Q: What does DFT (r2SCAN) give for intermetallic Ca2MgZn9 in #166?
A: The mean net atomic charge of Ca from Bader analysis is 1.30 e, the mean net atomic charge of Mg from Bader analysis is 1.52 e and the mean net atomic charge of Zn from Bader analysis is -0.46 e.

Q: What does DFT (r2SCAN) give for ScTi5Co6 in Immm?
A: The mean net atomic charge of Sc from Bader analysis is 1.46 e, the mean net atomic charge of Ti from Bader analysis is 1.31 e and the mean net atomic charge of Co from Bader analysis is -1.34 e.

Task: estimate the DFT (r2SCAN) result for zirconium gallium nitride (Zr10Ga6N) in #162.
Answer: mean net atomic charge of Zr from Bader analysis 1.21 e, mean net atomic charge of Ga from Bader analysis -1.70 e and mean net atomic charge of N from Bader analysis -1.93 e

Q: What does r²SCAN+rVV10 give for thallium tin sulfide (Tl2SnS3) in #2?
A: The mean net atomic charge of Tl from Bader analysis is 0.63 e, the mean net atomic charge of Sn from Bader analysis is 1.55 e and the mean net atomic charge of S from Bader analysis is -0.94 e.

Task: estimate the DFT (r2SCAN) result for Ba8Sr2Zn in Immm.
Answer: mean net atomic charge of Ba from Bader analysis 0.41 e, mean net atomic charge of Sr from Bader analysis -0.68 e and mean net atomic charge of Zn from Bader analysis -1.89 e

Task: estimate the DFT (r2SCAN) result for intermetallic SrAu4Cd2 in #139.
Answer: mean net atomic charge of Sr from Bader analysis 1.47 e, mean net atomic charge of Au from Bader analysis -0.60 e and mean net atomic charge of Cd from Bader analysis 0.47 e

Task: estimate the DFT (r2SCAN) result for barium cuprate (BaCuO2) in #63.
Answer: mean net atomic charge of Ba from Bader analysis 1.53 e, mean net atomic charge of Cu from Bader analysis 1.00 e and mean net atomic charge of O from Bader analysis -1.26 e

Task: estimate the r²SCAN+rVV10 result for KHgIBr2 in #11.
Answer: mean net atomic charge of K from Bader analysis 0.85 e, mean net atomic charge of Hg from Bader analysis 0.63 e, mean net atomic charge of I from Bader analysis -0.39 e and mean net atomic charge of Br from Bader analysis -0.55 e

Task: estimate the DFT (r2SCAN) result for Rb2LiAsO4 in #36.
Answer: mean net atomic charge of Rb from Bader analysis 0.87 e, mean net atomic charge of Li from Bader analysis 0.89 e, mean net atomic charge of As from Bader analysis 2.75 e and mean net atomic charge of O from Bader analysis -1.35 e

Task: estimate the DFT (r2SCAN) result for calcium lanthanum palladium antimonide (CaLaPd5Sb2) in #123.
Answer: mean net atomic charge of Ca from Bader analysis 1.36 e, mean net atomic charge of La from Bader analysis 1.66 e, mean net atomic charge of Pd from Bader analysis -0.59 e and mean net atomic charge of Sb from Bader analysis -0.05 e

Q: What does DFT (r2SCAN) give for tantalum vanadium boride (Ta2V3B2) in #12?
A: The mean net atomic charge of Ta from Bader analysis is 0.84 e, the mean net atomic charge of V from Bader analysis is 0.39 e and the mean net atomic charge of B from Bader analysis is -1.43 e.

Task: estimate the DFT (r2SCAN) result for barium indium germanide (Ba2In6Ge3) in #189.
Answer: mean net atomic charge of Ba from Bader analysis 1.25 e, mean net atomic charge of In from Bader analysis 0.01 e and mean net atomic charge of Ge from Bader analysis -0.86 e

Q: What does r²SCAN+rVV10 give for gallium bismuthide (GaBi) in #12?
A: The mean net atomic charge of Ga from Bader analysis is 0.03 e and the mean net atomic charge of Bi from Bader analysis is -0.03 e.

Task: estimate the r²SCAN+rVV10 result for Yb(O2)F2 in C2/m.
Answer: mean net atomic charge of Yb from Bader analysis 2.21 e, mean net atomic charge of O from Bader analysis -0.31 e and mean net atomic charge of F from Bader analysis -0.80 e

Task: estimate the r²SCAN+U result for Ba3LaPu2O9 in P3m1.
Answer: mean net atomic charge of Ba from Bader analysis 1.59 e, mean net atomic charge of La from Bader analysis 2.08 e, mean net atomic charge of Pu from Bader analysis 2.48 e and mean net atomic charge of O from Bader analysis -1.31 e

Task: estimate the DFT (r2SCAN) result for intermetallic YCrFe11 in #44.
Answer: mean net atomic charge of Y from Bader analysis 1.67 e, mean net atomic charge of Cr from Bader analysis 0.51 e and mean net atomic charge of Fe from Bader analysis -0.20 e